DFT results

Ru2Co(0001) [P-3m1], slab thickness = 6.3 Å by PBEsol+DMFT => electronic specific heat coefficient 18.663 mJ/(mol K²)
TaCo [Pm-3m], -1% biaxial strain in the (001) plane by PBEsol+DMFT (remark: not the ground state) => electronic specific heat coefficient 12.916 mJ/(mol K²)